Calculated properties

When CoNiSi4 (P4/mmm) is calculated with GGA-PBE, the unit cell volume (Z = 1) is 77.90 Å³.
When tetragonal Ag2AuIn (P4/mmm) is calculated with PET-OMAD-S (machine-learned potential), the cell volume is 71.21 Å³ and the number of atoms in the cell is 4.
When orthorhombic Ti2TaMo3 (Cmmm) is calculated with vdW-DF-C09, the unit cell volume is 189.6 Å³ and the number of atoms in the cell is 12.
When Ni2AuAgSn4 (P2/m) is calculated with GGA-PBEsol, the unit cell volume (8 atoms) is 154.0 Å³ and the volume per atom is 19.25 Å³.
We ran r2SCAN+SOC on trigonal CuLuSe2 (P3m1) and found that its unit-cell volume (4 atoms) is 106.1 Å³.
When trigonal SbSeCl (P3m1) is calculated with PET-OMAD-S+D3(BJ) (machine-learned potential), the volume of the unit cell (Z = 1) is 77.88 Å³.
When alpha-silicon nitride (P31c) is calculated with PET-OMat-S (machine-learned potential), the cell volume V (Z = 4) is 298.7 Å³.
We ran GGA-PBEsol on triclinic Ni4CuAg (P-1) and found that its unit-cell volume is 69.44 Å³ and its number of formula units Z is 1.
When HfZrTi2Cu4Si8 (I4mm) is calculated with r²SCAN, the unit cell volume is 461.5 Å³ and the number of formula units Z is 2.
We ran r²SCAN on hexagonal CaBi (P63/mmc) and found that its unit-cell volume (Z = 2) is 133.4 Å³.
We ran r²SCAN on Lu2HgS4 (Fd-3m) and found that its volume of the unit cell is 1361 Å³, its number of atoms in the cell is 56 and its volume per atom is 24.30 Å³.
When rhombohedral Ac2AsS (R-3m) is calculated with r²SCAN, the unit cell volume (hexagonal axes) is 370.9 Å³ and the number of atoms in the cell is 12.
We ran GGA-PBE on orthorhombic Ba2BiTaO6 (Pmm2) and found that its volume of the conventional unit cell is 182.8 Å³ and its number of atoms in the cell is 10.
We ran r²SCAN on hexagonal Ba3O2(O2) (P63/mmc) and found that its cell volume V (14 atoms) is 323.1 Å³ and its volume per atom is 23.08 Å³.
When monoclinic Hg3Te2Se (Cc) is calculated with r²SCAN, the unit cell volume (Z = 4) is 801.8 Å³.
We ran r²SCAN on rhombohedral Ba2ZrGeO6 (R-3m) and found that its unit cell volume (hexagonal axes) is 1262 Å³, its number of formula units Z is 9 and its volume per atom is 14.02 Å³.
When tetragonal Pt2Pd (I4/mmm) is calculated with HSE06, the conventional cell volume (Z = 2) is 89.91 Å³.
We ran GGA-PBEsol on monoclinic Sn5Ge7 (C2) and found that its conventional cell volume (24 atoms) is 581.3 Å³.
When rhombohedral Ni2CuIn4 (R-3m) is calculated with r²SCAN, the conventional cell volume (hexagonal axes) is 393.7 Å³ and the number of formula units Z is 3.
We ran HSE06+D3 on orthorhombic TiBr2I2 (Cmmm) and found that its unit-cell volume (10 atoms) is 337.8 Å³ and its volume per atom is 33.78 Å³.
We ran PET-OMat-S (machine-learned potential) on tetragonal manganese mononitride (I-4m2) and found that its unit cell volume (4 atoms) is 39.85 Å³.
We ran r2SCAN+D4 on tetragonal hafnium silicon telluride (P4/ncc) and found that its unit-cell volume is 1428 Å³ and its number of atoms in the cell is 60.
We ran GGA-PBEsol on Mg2CdZn2Se5 (R3m) and found that its conventional cell volume (hexagonal axes) is 748.5 Å³ and its number of formula units Z is 3.
When tetragonal ThTiO4 (I41/amd) is calculated with r2SCAN+rVV10, the conventional cell volume (24 atoms) is 355.2 Å³ and the volume per atom is 14.80 Å³.